Simulation summary

We ran phonons alone in r2SCAN, at 300 K on hexagonal Sc2MgO (#194) and found that its electron MFP at room temperature is 7.8 nm.
We ran PET-OMAD-S (machine-learned potential) on tetragonal Ga7NP6 (#119) and found that its lowest zone-center optical phonon frequency (negative if imaginary) is 58.35 cm-1.
We ran LDA on HfSi (Cmcm) (remark: doubtful) and found that its average vF is 5.377 10⁵ m/s.
When orthorhombic SmCoC2 (#38) is calculated with r2SCAN, the wavelength of the reflectance dip is 610 nm and the R_min at the reflectivity dip is 33 %.
We ran r2SCAN+rVV10 on Ir(111) on LiF(001) (rock salt structure) (remark: this method failed a lab check: a work of adhesion's change between two substrates) and found that its interface separation energy is 0.43 J/m², its work of adhesion Wad (at most 2γ_metal) is 0.43 J/m² and its contact angle is 149 degrees.
We ran PET-OMat-S (machine-learned potential) on Hf3Ti3CoSb2 (P-62m) (on the lattice of Hf3Zr3CoSb2) and found that its C44 is 47.69 GPa, its ν_VRH is 0.272, its polycrystalline longitudinal elastic wave velocity vl is 4.003 km s⁻¹, its polycrystalline transverse sound velocity is 2.240 km s⁻¹ and its θD^el is 268.8 K.
When rhombohedral SrSn4(PO4)6 (#148) is calculated with r2SCAN, the high-frequency edge of the phonon DOS is 1259 cm-1, the maximum ωLO(Γ) is 1259 cm-1, the average phonon frequency is 496 cm-1, the Debye temperature ΘD based on the mean phonon frequency ⟨ω⟩ is 951 K, the width of the largest phonon bandgap is 306 cm-1 and the zero-point energy is 92.2 meV atom⁻¹.
When orthorhombic YScZn (#62) is calculated with r2SCAN, the minimum scandium–zinc bond distance d_min is 2.86 Å and the minimum yttrium–zinc bond distance d_min is 2.89 Å.
When amorphous SiC:H (38 at.% Si, 27 at.% C and 35 at.% H, 2.136 g/cm3) is calculated with r2SCAN+rVV10 (remark: a learned potential made the glass; the alloy has partly unmixed), the ion-clamped dielectric constant is 5.67 and the ε_static is 8.38.
We ran r2SCAN + spin-orbit coupling on mobile electrons in monoclinic InAsS (#11) (remark: The undoped crystal's own electrons and holes change the coefficient by 10 μV/K or more up to 10²⁰ per cm³ at 300 K, up to 10²⁰ at 600 K and up to 10²¹ at 900 K, and the second set's often at heavier doping and lower temperature too. Those values hang on the overlap, and on giving electrons and holes the same relaxation time. r2SCAN can close a real gap. HSE06 gives these bands no gap) and found that its maximum power factor per unit relaxation time (PF/τ) at room temperature is 13 ×10¹⁰ W/(m K² s), its maximum power factor per unit relaxation time (PF/τ) at 600 K is 45 ×10¹⁰ W/(m K² s) and its maximum power factor per unit relaxation time (PF/τ) at 900 K is 79 ×10¹⁰ W/(m K² s).
When Rb4LiPu3O12 (Fmm2) is calculated with r2SCAN shifted to the HSE06 gap, the calculated optical absorption onset relative to Eg is 0.28 eV, the direct absorption onset at α = 10 μm⁻¹ is 2.64 eV, the α_dir(589 nm) is 0.00 per μm and the photovoltaic efficiency limit of a 0.5 μm film from direct optical transitions is 10.5 %.
We ran r2SCAN on Gd2Mo3O12 (C2/c) and found that its average QTAIM charge of Gd is 2.29 e, its average QTAIM charge of Mo is 2.78 e and its average QTAIM charge of O is -1.08 e.
We ran MACE-MPA-0 (machine-learned potential) on rhombohedral Ta7Pd6 (#166) (on the lattice of Ta7Ni6) and found that its GH is 104.8 GPa, its Young's modulus (Voigt–Reuss–Hill average) is 286.1 GPa, its C11 is 551.0 GPa, its C12 is 283.0 GPa, its C13 is 242.9 GPa and its C33 is 553.4 GPa.
When the Si/Si0.28125Ge0.59375Sn0.125 interface, (001) orientation, at the in-plane lattice constant of Si0.6875Ge0.3125 is calculated with HSE06 + spin-orbit coupling, the conduction band step from Si to Si0.28125Ge0.59375Sn0.125 is 0.364 eV, the valence band step from Si0.28125Ge0.59375Sn0.125 to Si is -0.893 eV, the calculated Eg(Si) is 0.918 eV and the calculated Eg(Si0.28125Ge0.59375Sn0.125) is 0.389 eV.
When L11 PtCu is calculated with r2SCAN, the cell length a is 2.717 Å, the c is 12.81 Å, the crystal density is 15.73 g/cm³, the mean distance to the closest neighbouring atom is 2.649 Å, the shortest Cu–neighbor distance in the first coordination shell is 2.649 Å and the maximum first-shell bond length around copper is 2.717 Å. When it is measured, a = 2.7, c = 12.9 Å (L1_1 (rhombohedral, ordered)). When PtCu (rhombohedral mineral, R-3m) is measured, the density is 15.63 g/cm³ (calculated from X-ray cell).
We ran r2SCAN on orthorhombic MoRu6Al5 (#71) and found that its atomic volume is 13.5 Å^3/atom.
We ran r2SCAN on rhombohedral Pd2PtAu2 (#166) and found that its log-log slope of magnetic moment versus volume is 3.47 and its bulk modulus −V(∂P/∂V) is 182 GPa.
When tetragonal Mg3Ni (#136) is calculated with r2SCAN, the interband ε2 at 3 eV is 11 and the interband ε2 at 5 eV is 2.4.
When monoclinic RhBr3 (rhodium tribromide) (#12) (at 600 K) is calculated with r2SCAN+rVV10, the lattice thermal conductivity (kL) is 2.5 W/m·K, the lattice contribution to thermal conductivity in the isotopically pure limit is 2.5 W/m·K, the lattice thermal conductivity at a grain size of 100 nm is 1.9 W/m·K, the lattice component of thermal diffusivity is 1.6 mm²/s, the CV is 1.58 MJ/(m³ K) and the Cv-weighted anharmonic phonon linewidth as % of frequency is 2.0.
We ran WC on trigonal BaSrCa2O2S2 (#156) and found that its calculated minimum vertical band gap is 3.088 eV.
We ran HSE06 on monoclinic ZnMnTi(PO4)3 (#9) and found that its magnitude of the largest Mn magnetic moment within atomic spheres is 3.28 Bohr magnetons.
When triclinic Li6CuB4O10 (#2) is calculated with r2SCAN, the E_form is -2.33 eV atom⁻¹.
When the (110) surface plane of cubic Pd3Ag2S (#213) (top layer 2 Ag (out of Ag2S), then 2 Ag) is calculated with r2SCAN, the work function is 4.37 eV.
When tetragonal CuGa2S4 (#111) is calculated with r2SCAN, the density of electronic states at εF is 0.47 per eV per atom.
When a cubic LaAlO3(110)/cubic ZrO2(110) heterostructure is calculated with r2SCAN+rVV10 with HSE06 band edges, the valence band step from ZrO2 to LaAlO3 is -0.76 eV and the conduction band step from ZrO2 to LaAlO3 is -0.88 eV.
When C2H9N4NaO3S (P-1) is calculated with r2SCAN+rVV10 (remark: without LO-TO splitting), the top zone-centre optical mode is 3632 cm-1.
We ran r2SCAN+rVV10 on monoclinic K2Y2NpSe6 (#12) and found that its Se 4p electron count per atom (filled states) is 4.7 and its Se 4p-band center vs. VBM (occupied states) is -1.50 eV.
We ran r2SCAN on trigonal Sc3Hf3Hg2PbB8N (#157) and found that its E_form is -0.93 eV atom⁻¹.
We ran r2SCAN+rVV10 on tetragonal Sr8Sb5S (#82) and found that its bulk modulus B0 is 35 GPa.
We ran PBEsol on tetragonal ZrCrIr6 (#123) (on the lattice of TaCrIr6) and found that its magnetic moment is 0.07 μB/atom.
When orthorhombic ScMoNi6 (#25) is calculated with r2SCAN, the interband ε2 at 3 eV is 18 and the interband ε2 at 5 eV is 8.6.
We ran r2SCAN on rhombohedral La2RuZn16 (#160) and found that its calculated electronic band gap is 0.00 eV.